DFT (r2SCAN) run on Sr₂CaPt in Pnma, no. 62 finished: compression modulus = 26 GPa
DFT (r2SCAN) run on ordered Mg₀.₂₅Zn₀.₇₅O in Pmn2₁, no. 31 finished: compression modulus = 143 GPa
rev-vdW-DF2 run on SiSe2 in Ibam finished: compression modulus = 15 GPa
r2SCAN+rVV10 run on Zn₂MnTe₃ in P3m1, no. 156 finished: compression modulus = 48 GPa
DFT (r2SCAN) run on Co4ZnGa11 in P2/m finished: compression modulus = 114 GPa
DFT (r2SCAN) run on Ca₆Mg₂N in Fm3̄m, no. 225 finished: compression modulus = 28 GPa
DFT-PBEsol run on Zr₂NbSi₂ in P4/mbm, no. 127 finished: compression modulus = 162 GPa
DFT (r2SCAN) run on Sc₃HfH₈ in I4/mmm, no. 139 finished: compression modulus = 114 GPa
DFT (r2SCAN) run on CaScPd2As2 in P63/mmc finished: compression modulus = 89 GPa
DFT (r2SCAN) run on Na₃U₂TiN₆ in C2/m, no. 12 finished: compression modulus = 111 GPa
DFT (r2SCAN) run on WFe2Be in Fm-3m finished: compression modulus = 162 GPa
DFT-PBEsol run on Li₄Mg₄Bi₃As in P4̄3m, no. 215 finished: compression modulus = 37 GPa
DFT (r2SCAN) run on Co₅Pt₂ in C2/m, no. 12 finished: compression modulus = 218 GPa
hybrid DFT (HSE06) run on ordered Ba₀.₅Sr₀.₅IrGe₃ in Amm2, no. 38 finished: compression modulus = 93 GPa
DFT (LDA) run on NpP in Fm-3m finished: compression modulus = 108 GPa
DFT (r2SCAN) run on YbPd₂Sn in Fm3̄m, no. 225 finished: compression modulus = 111 GPa